First-principles data

Compound; Symmetry; Theory; Hole polaron coupling constant α; Electron Fröhlich coupling constant
Cd4TeSe3; Pmm2, #25; DFT (r2SCAN); 0.85; 0.34
Ba3MgNb2O9 (barium magnesium niobate); P-3m1, #164; DFT (r2SCAN); 3.8; 2.7
ZrMo2O8 (zirconium molybdate); C2/m, #12; DFT (r2SCAN); 4.1; 2.8
Al2CO; R-3m; DFT (r2SCAN); 1.7; 0.81
KNdPdO3; C2/m, #12; DFT (r2SCAN); 5.0; 2.3